According to DFT-HSE06, Zr3Fe2Ni [I4/mmm] (remark: doubtful) has a cell volume (Z = 4) of 414.0 Å³ and a volume per atom of 17.25 Å³.
According to DFT-HSE06, Ni₂Mo₃Ru₃ [No. 99] has a cell volume (Z = 1) of 107.2 Å³ and a volume per atom of 13.40 Å³.
According to DFT-PBE, Ge₂ZrTiO₆ [No. 25] has a cell volume of 135.1 Å³ and a number of formula units Z of 1.
According to DFT (LDA), antiperovskite K₃OI has a cell volume of 135.7 Å³, a number of formula units Z of 1 and a volume per atom of 27.14 Å³.
At the DFT-PBEsol level, InBiSe [P3m1] shows a cell volume of 326.9 Å³ and a number of formula units Z of 4.
At the PET-OMat-S (machine-learned potential) level, AlKSeS [No. 5] shows a cell volume of 476.3 Å³ and a number of atoms in the cell of 16.
At the r2SCAN+rVV10 level, Nb₄Cs₃Se₁₂ [No. 8] shows a cell volume of 1182 Å³ and a number of formula units Z of 2.
At the rVV10 level, C₆H₈N₂O₂ [No. 14] shows a cell volume of 305.2 Å³ and a number of formula units Z of 2.